Simulation summary

r²SCAN predicts that 99Ru Mössbauer spectroscopy of CoHfRuSc (space group No. 216) has an isomer shift against Ru metal (Ru) of 0.13 mm/s, a quadrupole coupling (Ru) of -0.09 mm/s, a field gradient Vzz (Ru) of -1.20 ×10²¹ V/m² and a field gradient's asymmetry (Ru) of 0.00. r²SCAN predicts that 99Ru Mössbauer spectroscopy of CrO6RuSr2 (space group No. 12) has an isomer shift against Ru metal (Ru) of -0.01 mm/s, a quadrupole coupling (Ru) of -0.02 mm/s, a field gradient Vzz (Ru) of -0.21 ×10²¹ V/m² and a field gradient's asymmetry (Ru) of 0.42. r²SCAN gives 99Ru Mössbauer spectroscopy of La2Rh3RuSb4 (space group No. 115) an isomer shift against Ru metal (Ru) of -0.65 mm/s, a quadrupole coupling (Ru) of -0.52 mm/s, a field gradient Vzz (Ru) of -6.74 ×10²¹ V/m² and a field gradient's asymmetry (Ru) of 0.00. r²SCAN gives the 99Ru Mössbauer spectrum of YScRu4 (space group F-43m) an isomer shift against Ru metal (Ru) of 0.17 mm/s, a quadrupole coupling (Ru) of -0.14 mm/s, a field gradient Vzz (Ru) of -1.81 ×10²¹ V/m² and a field gradient's asymmetry (Ru) of 0.00. r²SCAN predicts that the 99Ru Mössbauer spectrum of La3RuPd2 (space group P4/mmm) has an isomer shift against Ru metal (Ru) of -0.01 mm/s, a quadrupole coupling (Ru) of 0.17 mm/s, a field gradient Vzz (Ru) of 2.14 ×10²¹ V/m² and a field gradient's asymmetry (Ru) of 0.00. r²SCAN gives 99Ru Mössbauer spectroscopy of Rh6RuV3 (space group No. 11) an isomer shift against Ru metal (Ru) of 0.02 mm/s, a quadrupole coupling (Ru) of -0.22 mm/s, a field gradient Vzz (Ru) of -2.89 ×10²¹ V/m² and a field gradient's asymmetry (Ru) of 0.67. r²SCAN gives 99Ru Mössbauer spectroscopy of NiRuTaZn (space group No. 119) an isomer shift against Ru metal (Ru) of -0.11 mm/s, a quadrupole coupling (Ru) of 0.12 mm/s, a field gradient Vzz (Ru) of 1.57 ×10²¹ V/m² and a field gradient's asymmetry (Ru) of 0.00.